First-principles data

1. In$_2$AgTi (space group P3m1): optB88-vdW unit cell volume 85.31 Å³, number of atoms in the cell 4
2. Ba2SiO4 (space group Fddd): SevenNet-l3i5 (machine-learned potential) conventional cell volume (56 atoms) 1019 Å³
3. SnZrGeO$_6$ (space group P4$_2$nm): r2SCAN+U+rVV10 unit cell volume 203.8 Å³, number of atoms in the cell 18
4. NbW$_2$ (space group Cmcm): DFT (PBEsol) unit-cell volume (12 atoms) 194.5 Å³
5. Sr2ZnNbO6 (space group R-3): r2SCAN meta-GGA unit-cell volume (hexagonal axes, Z = 3) 376.5 Å³
6. VMgRbCl$_6$ (space group C2): r2SCAN+U+rVV10 unit cell volume (18 atoms) 502.9 Å³
7. K6CdF8 (space group Fm-3m): r2SCAN meta-GGA unit cell volume 1174 Å³, number of atoms in the cell 60
8. indium orthoniobate (space group I4$_1$/a): HSE06 hybrid DFT unit cell volume (Z = 4) 275.6 Å³, volume per atom 11.48 Å³